DFT results

Zn₃AsIBr₂ (space group Pm, #6) was studied in r2SCAN+rVV10 shifted to the HSE06 gap, where its refractive index at long wavelengths equals 2.24, its electronic permittivity equals 5.02, its refractive index at 589 nm equals 2.38, its birefringence at long wavelengths equals 0.065, its birefringence at 589 nm equals 0.106 and its onset of direct absorption at 1 per μm equals 2.69 eV.

Tl2Co3F8 (space group C2/m) was studied in r2SCAN+U+rVV10 shifted to the HSE06 gap, where its refractive index at long wavelengths equals 1.68, its electronic permittivity equals 2.82, its refractive index at 589 nm equals 1.71, its birefringence at long wavelengths equals 0.036, its birefringence at 589 nm equals 0.045 and its Abbe number equals 32.

Ba₂UO₅ (space group C2/c, #15) was studied in r2SCAN shifted to the HSE06 gap + spin-orbit coupling, where its refractive index at long wavelengths equals 1.93, its electronic permittivity equals 3.73, its refractive index at 589 nm equals 1.97, its birefringence at long wavelengths equals 0.079, its birefringence at 589 nm equals 0.078 and its Abbe number equals 32.

Li3Ni4SbO8 (space group C2/m) was studied in r2SCAN+U shifted to the HSE06 gap, where its refractive index at long wavelengths equals 1.98, its electronic permittivity equals 3.91, its refractive index at 589 nm equals 2.02, its birefringence at long wavelengths equals 0.044, its birefringence at 589 nm equals 0.049 and its Abbe number equals 31.

Within r2SCAN+U+rVV10 shifted to the HSE06 gap, CrRe₂O₈ (space group C2/m, #12) is found to have a refractive index at long wavelengths of 2.73, an electronic permittivity of 7.44, a birefringence at long wavelengths of 1.192, a birefringence at 589 nm of 1.828, an onset of direct absorption at 1 per μm of 1.18 eV and a computed onset above band gap of 0.11 eV.

Ca₃Mn(SO₄)₂(OH)₆·3H₂O (space group P6₃/mmc, #194) was studied in r2SCAN+U shifted to the HSE06 gap, where its refractive index at long wavelengths equals 1.65, its electronic permittivity equals 2.71, its refractive index at 589 nm equals 1.67, its birefringence at long wavelengths equals 0.029, its birefringence at 589 nm equals 0.031 and its Abbe number equals 42. Experimentally, Ca3Mn(OH)6(SO4)2(H2O)3 (P-62c) has a refractive index of 1.656 (at 589 nm, middle principal value).

Within r2SCAN+U shifted to the HSE06 gap, ZnFeSiO₄ (space group Cmcm, #63) is found to have a refractive index at long wavelengths of 1.84, an electronic permittivity of 3.37, a refractive index at 589 nm of 1.86, a birefringence at long wavelengths of 0.050, a birefringence at 589 nm of 0.052 and an onset of direct absorption at 1 per μm of 4.71 eV.

Within r2SCAN+rVV10 shifted to the HSE06 gap, Sr₂AlSiP (space group P2₁/m, #11) is found to have a refractive index at long wavelengths of 3.35, an electronic permittivity of 11.2, a refractive index at 589 nm of 3.39, a birefringence at long wavelengths of 0.585, a birefringence at 589 nm of 0.783 and an onset of direct absorption at 1 per μm of 1.27 eV.